DFT results

| crystal | space group | theory | result |
|---|---|---|---|
| orthorhombic AlIn$_{2}$P$_{2}$Sb | Imm2 | PET-OMat-S (machine-learned potential) | cell volume V 329.7 Å³; number of formula units Z 2 |
| hexagonal GaIr | P6$_{3}$/mmc | r²SCAN | conventional cell volume (4 atoms) 63.66 Å³; volume per atom 15.92 Å³ |
| CaYPt4Sn2 | P-6m2 | r²SCAN | unit cell volume 162.5 Å³; number of atoms in the cell 8; volume per atom 20.32 Å³ |
| tetragonal Br$_{4}$Cs$_{2}$I$_{2}$Ta | I4/mmm | TM | cell volume V 651.1 Å³; number of formula units Z 2; volume per atom 36.17 Å³ |
| rhombohedral AlAsGaN | R3m | PET-OMAD-S (machine-learned potential) | cell volume V (hexagonal axes) 197.6 Å³; number of formula units Z 3 |
| SrAgAu10 | Pmmm | r²SCAN | unit cell volume (Z = 1) 246.6 Å³ |
| monoclinic Se$_{2}$Si | P2$_{1}$/c | GGA-PBEsol | volume of the conventional unit cell 913.7 Å³; number of formula units Z 12; volume per atom 25.38 Å³ |
| orthorhombic MoW$_{2}$ | Fmmm | optB86b-vdW | unit-cell volume 188.8 Å³; number of atoms in the cell 12; volume per atom 15.74 Å³ |
| trigonal Al$_{2}$GaP$_{3}$ | P3m1 | GFN1-xTB (tight binding) | cell volume (Z = 1) 130.5 Å³ |
| Zn2GaAl | C2/m | PET-MAD-S 1.6 (machine-learned potential) | cell volume V 123.9 Å³; number of atoms in the cell 8; volume per atom 15.49 Å³ |
| zinc-blende InSb | - | rev-vdW-DF2 | cell volume 292.8 Å³; number of atoms in the cell 8 |
| tetragonal AlIr$_{2}$Zn | I4/mmm | PET-OMat-S (machine-learned potential) | unit cell volume (8 atoms) 110.6 Å³ |
| Mg2CdZnO4 | P-4m2 | SevenNet-0 (machine-learned potential) | volume of the unit cell 107.3 Å³; number of formula units Z 1 |
| monoclinic Cl$_{3}$HgIPb$_{2}$ | Cm | r²SCAN | cell volume V 529.8 Å³; number of formula units Z 2 |
| trigonal BInPSb | P3m1 | HSE | unit cell volume 86.50 Å³; number of atoms in the cell 4; volume per atom 21.62 Å³ |
| orthorhombic HfNi$_{4}$ScSi$_{4}$ | Cmmm | GGA-PBEsol | cell volume (Z = 2) 267.5 Å³ |